DFT results

ZrK2Te3O12 [R-3m] by r2SCAN → calculated direct gap E_g^dir 3.00 eV, calculated electronic band gap E_g with SOC included 2.54 eV
VO(AsO4) [P21/c] by r2SCAN+rVV10 → one-dimensional rms displacement of V atoms at 298 K 0.078 Å, one-dimensional rms displacement of As atoms at 298 K 0.074 Å, one-dimensional rms displacement of O atoms at 298 K 0.097 Å
non-crystalline SiC3.545 (density 2.014 g/cm³) by r2SCAN+rVV10 (remark: a learned potential made the glass) → Cahill–Pohl κ_min at 300 K 1.5 W/(m K), high-T Cahill-Watson-Pohl minimum thermal conductivity 2.1 W/(m K), longitudinal sound speed c_L 9.65 km s⁻¹, transverse speed of sound 5.65 km s⁻¹
Ag2SbS3 [Imm2] by r2SCAN+rVV10 → V_zz(Ag) -4.50 ×10²¹ V/m², asymmetry parameter of the electric field gradient at Ag 0.86, V_zz(Sb) 11.3 ×10²¹ V/m², asymmetry parameter of the electric field gradient at Sb 0.97, Sb NQCC (absolute value) 148 MHz, highest nuclear quadrupole resonance frequency of antimony 39.4 MHz
PuYNaBr6 [P-31c] by r2SCAN+rVV10 shifted to the HSE06 gap → n_∞ 2.04, electronic part of the relative permittivity (ε_el) 4.15, refractive index at 589 nm 1.74, static electronic birefringence 0.266, birefringence at 589 nm 0.063, photon energy at which the direct absorption coefficient reaches 1 μm⁻¹ 1.50 eV
Ca11Ba [P6/mmm] by r2SCAN → logarithmic derivative of the magnetic moment with respect to volume 0.61, bulk modulus B 15.9 GPa
SmCrO3 [Pnma] by PBE (remark: 4f moments left out) → m_spin(Cr) 2.25 μB
PtSi3P2 [P1], Pt vacancy, site 1a at 0 0 0 by r2SCAN with HSE06 band edges → ZPL energy for hole capture by the -1 charge state 0.57 eV, lattice relaxation energy for hole capture by the -1 charge state 0.22 eV, average phonon energy for hole capture in charge state -1 27 meV, lower bound to the Huang-Rhys S factor for hole capture at a centre in charge state -1 8.4, classical barrier for nonradiative hole capture in charge state -1 0.13 eV, PL peak position for radiative hole capture by the -1 charge state 0.35 eV
IrBiS [Pca2_1], Mössbauer hyperfine parameters of 193Ir by r2SCAN → chemical isomer shift of Ir relative to iridium metal -1.02 mm/s
La2S3 [Pnma], O on S's site, site 4c at 0.01 0.25 0.39 by r2SCAN+rVV10 with HSE06 band edges → spectral width of the emission at T = 300 K (e⁻ capture, initial q = +1) 0.49 eV
CuSm2RbS4 [Cmcm], absolute temperature 600 K by r2SCAN → lattice contribution to the thermal conductivity along a within one grain of size 100 nm 1.5 W/(m K), single-grain lattice thermal conductivity κ_l (b axis, 100 nm grain) 0.80 W/(m K), intragrain lattice thermal conductivity along c for a grain size of 100 nm 0.92 W/(m K)
LaScNiP2 [P63mc] by r2SCAN → lightness in the CIE L*a*b* color space 71, CIELAB red-green coordinate a* -1, CIELAB b* 4, CIELAB chroma 4
WSi2C3 [P3m1] by HSE06 (remark: doubtful: it includes the strain energy of another functional's geometry) → heat of formation 0.15 eV atom⁻¹
Ba4SbCl5 [Immm] by PBEsol (remark: without LO-TO splitting) → highest Γ-point phonon frequency 178 cm⁻¹
CoMnTiGe [F-43m] by r2SCAN → elastic shear modulus 133 GPa, modulus of elasticity 333 GPa, Poisson ratio (ν) 0.25, theoretical density 8.11 g/cc, bulk modulus B 221 GPa, universal elastic anisotropy (A_U) 0.00
BiCeOS2 [P4/nmm] by r2SCAN+rVV10 → magnetic moment per atom 0.16 μB per atom